CeBS3 (space group Pna21), at 600 kelvin / DFT (r2SCAN) / phonon thermal conductivity along the a axis: 0.60 W m-1 K-1 / phonon thermal conductivity along b: 0.70 W m-1 K-1 / lattice thermal conductivity along [001]: 1.0 W m-1 K-1